First-principles data

With r2SCAN+rVV10, we obtain for rhombohedral PbGeSe2 [R3m] a magnetic moment of 0.00 μB/formula unit.
With DFT-r2SCAN, we obtain for monoclinic Cu5Sn2Te7 [C2] a magnetic moment per formula unit of 0.00 μB.
Calculations on cubic TiVReOs [F-43m] with DFT-r2SCAN yield a magnetic moment of 0.00 μB/formula unit.
Calculations on TiVS3 [P21/m] with DFT-r2SCAN yield a net magnetic moment of 0.00 μB/formula unit.
Calculations on LaN [Cmcm] with DFT-r2SCAN yield a magnetic moment of 0.00 μB per formula unit.
With DFT-r2SCAN, we obtain for triclinic Rb2CaZn2Si2H10 [P-1] a net moment of 0.00 μB/formula unit.
Calculations on rhombohedral Pr3ErO6 [R-3] with DFT-r2SCAN (remark: 4f moments left out) yield a total spin moment per formula unit of 0.00 μB.
With DFT-HSE06, we obtain for hexagonal CrGa2 [P6/mmm] (remark: other calculations of this phase find no net moment) a net moment of 3.90 μB/formula unit.